With PBEsol+DMFT, we obtain for a free-standing 2D crystal of HfTaV2S8 in P2/m, monoclinic (layer count 2) a Sommerfeld coefficient of 58.87 mJ/(mol K²).
Calculations on La3Ni2Ge2 in Pbcm, orthorhombic with PET-OMat, by thermodynamic integration yield a melting point predicted by a universal machine-learning interatomic potential of 979 K, a heat of fusion by a universal potential of 66.5 kJ/mol and a ΔV/V on melting (uMLIP) of 6.1 %.